DFT results

Calculations on HfZr2VN4 [Cm] ([100] axis strained uniaxially by +1.5%) with PBEsol+DMFT yield a calculated band gap Eg of 0.0 eV.
With r2SCAN, we obtain for Sc4Mg23 [F-43m] a magnetic moment per atom of 0.0 μ_B/atom.
Calculations on LuVO3 perovskite with r2SCAN yield a calculated density of 8.36 g/cm3, a formation energy ΔEcp relative to the most competing phases of -13 meV atom⁻¹ and a cohesive energy of the solid of 6.77 eV atom⁻¹.
With r2SCAN, we obtain for Ti4FePt5 [P4/mmm] an ε2^inter(0.5 eV) of 69, an ε2^inter(0.75 eV) of 41, an ε2^inter(1 eV) of 33, an ε2^inter(1.25 eV) of 27, an ε2^inter(1.5 eV) of 20 and an ε2^inter(2 eV) of 17.
Calculations on CsBO2 (cesium metaborate) [R-3c] (temperature: 300) with Boltzmann equation in PET-MAD, on a structure that the potential relaxed and DFT didn't yield a mean relative phonon linewidth at 300 K (BTE, machine-learning potential) of 13.10 %.
Calculations on Sc2S [P63mc] (under 3 GPa pressure) with HSE06 yield a calculated band gap Eg of 0.0 eV.
With HSE06, we obtain for CaGeTe2 [R-3m] an ε_inf of 11.43, a frequency of the lowest Γ-point optical mode of 48 cm⁻¹ and a maximum zone-center phonon frequency with LO-TO splitting of 223 cm⁻¹.
Calculations on beta-NaFeO2-type lithium thioindate with r2SCAN shifted to the HSE06 gap yield a direct-transition absorption onset at α = 1 × 10⁴ cm⁻¹ of 3.34 eV, a calculated onset–gap separation (E_onset − E_gap) of 0.02 eV, a direct-transition absorption onset at α = 10 × 10⁴ cm⁻¹ of 4.00 eV, an α_direct at λ = 589 nm of 0.00 per μm and an ideal PCE at 0.5 μm absorber thickness (direct transitions only) of 2.0 %.
Experiment gives CdTe (F-43m) a defect level above the valence band of 58 meV (for Li, shallow acceptor, Cd site) and a defect level above the valence band of 0.058 eV (for Li, acceptor). Calculations on a Li substitutional on Cd in CdTe (cadmium telluride) [P6422] with DD-RSH-CAM yield a (0/-1) charge transition level above the VBM of 0.01 eV and a (0/-1) charge transition level below the CBM of 1.12 eV.
Calculations on V3Co20B6 [Fm-3m] with r2SCAN+DMFT at 600 K with a fixed double counting, paramagnetic yield a paramagnetic DMFT band gap of 0.0 eV, a largest equal-time local moment ⟨m_z²⟩^(1/2) from dynamical mean-field theory (DMFT) of 1.83 Bohr magnetons and a maximum persistent local magnetic moment along one axis in the paramagnetic state (DMFT) of 0.40 Bohr magnetons.
With r2SCAN+rVV10, we obtain for Ba2CuAuSb2 [P-6m2] a nearest-neighbour Au–Sb distance of 2.71 Å, a nearest-neighbour Cu–Sb distance of 2.71 Å and a nearest-neighbour Ba–Cu distance of 3.58 Å.
With HSE06, we obtain for Nb2Os3Sn2 [R3m] a calculated Eg (direct) of 1.439 eV and a reciprocal of the direction-averaged inverse hole effective mass of 0.498 mₑ.
With r2SCAN, we obtain for K3Fe(CN)6 (potassium hexacyanoferrate(III)) [P21/c] a Vzz at the Fe nucleus of 11.6 ×10²¹ V/m² and a (Vxx − Vyy)/Vzz at the Fe site of 0.39.
With r2SCAN+U, we obtain for CaLaMnRuO6 [Pc] an enthalpy of formation of -2.6 eV atom⁻¹.
Calculations on MgTaRuIr [F-43m] with r2SCAN yield an a-axis lattice constant of 6.234 Å, a calculated density of 13.66 g/cm3, an average distance from each atom to its closest neighbor of 2.700 Å and a min. internuclear distance of 2.700 Å.
With r2SCAN with HSE06 band edges, we obtain for BeTe(110) covered by Tb (remark: this method failed a lab check: a barrier's change between two contacts on one III–V crystal; this method failed a lab check: a barrier's change between two nitrides or other such compounds on Si or Ge; 4f levels left out) an n-type barrier height of 0.869 eV and a p-type barrier height of 1.54 eV.
Calculations on Ce4U2O11 [C2] with r2SCAN+U yield a U local moment of 1.61 Bohr magnetons.
With r2SCAN+U, we obtain for Ba3Fe2TeO9 [P63mc] a magnitude of the Fe spin magnetic moment with spin-orbit coupling of 3.82 Bohr magnetons.
With r2SCAN, we obtain for YPtGa2Al4 [P4/mmm] a stiffness coefficient c11 of 185 GPa, a stiffness coefficient c12 of 47.9 GPa, a stiffness coefficient c13 of 80.2 GPa, a stiffness coefficient c33 of 155 GPa, a stiffness coefficient c44 of 66.4 GPa and a stiffness coefficient c66 of 47.9 GPa.
With r2SCAN, we obtain for CrMnGaC [P-3m1] a modulus of rigidity of 112 GPa, a Young modulus of 271 GPa, a Poisson coefficient of 0.21, a calculated density of 6.92 g/cm3, a bulk modulus of 154 GPa and a universal anisotropy index (5G_V/GR + KV/KR − 6) of 0.02.
With r2SCAN+rVV10, we obtain for Cs2AgP [Cmcm] a calculated band gap Eg of 1.1 eV.
With r2SCAN, we obtain for Ti2MoGa [P4/mmm] an average atomic basin volume of titanium from Bader analysis of 10.9 Å^3, an average atomic basin volume of molybdenum from Bader analysis of 21.1 Å^3 and an average atomic basin volume of gallium from Bader analysis of 20.0 Å^3.
Calculations on Na2BiPuO6 [R3] with r2SCAN yield a magnitude of the Pu spin magnetic moment with spin-orbit coupling of 1.15 Bohr magnetons.
Calculations on KBiSnI6 [P312] with r2SCAN+rVV10 yield an average atomic basin volume of potassium from Bader analysis of 22.9 Å^3, an average atomic basin volume of bismuth from Bader analysis of 24.5 Å^3, an average atomic basin volume of tin from Bader analysis of 25.1 Å^3 and an average atomic basin volume of iodine from Bader analysis of 54.0 Å^3.
With MACE-MPA-0 (machine-learned potential), we obtain for C49 hafnium disilicide [Cmcm] (under 8 GPa pressure) a lowest zone-center optical phonon frequency (negative if imaginary) of 110.6 cm⁻¹.
Calculations on Ba2Ta2TeO10 [Pbca] (300 K) with r2SCAN yield a median mean free path of heat-carrying phonons of 34 nm, a median group velocity of heat-carrying phonons of 2.3 km/s and a median phonon lifetime (heat-carrying modes) of 14 ps.
With r2SCAN+U, we obtain for Ag3NiF6 [P21/c] (remark: without LO-TO splitting) a top zone-centre optical mode of 441 cm⁻¹.
With r2SCAN+rVV10, we obtain for Tl4BaSe7 [P4212] a calculated density of 7.51 g/cm3, a formation energy ΔEcp relative to the most competing phases of 47 meV atom⁻¹ and a cohesive energy of the solid of 3.17 eV atom⁻¹.
With r2SCAN, we obtain for MgGaCrS4 [Imma] (600 K) a κ_lat (a axis) of 3.2 W/(m K), a κL along b of 3.7 W/(m K) and a lattice thermal conductivity along [001] of 3.3 W/(m K).
Calculations on SrTiSiO5 [C2/c] with r2SCAN yield a stiffness coefficient c11 of 231 GPa, a stiffness coefficient c12 of 74.8 GPa, a stiffness coefficient c13 of 71.1 GPa, a stiffness coefficient c22 of 326 GPa, a stiffness coefficient c23 of 91.1 GPa and a stiffness coefficient c33 of 259 GPa.
Calculations on TaNi4 [I4/m] with r2SCAN (remark: metallic, and in good metals electrons carry most of the heat) yield a ratio of bulk modulus to shear modulus of 2.92, a speed of longitudinal sound waves of 5.40 km/s, a transverse sound velocity of 2.62 km/s, an average sound velocity of 2.94 km/s, a ΘD of 386 K and a minimum lattice thermal conductivity of 1.1 W/(m K).
With r2SCAN+U, we obtain for CaCu3Ga2Ru2O12 [Pn-3] an enthalpy of formation of -1.6 eV atom⁻¹.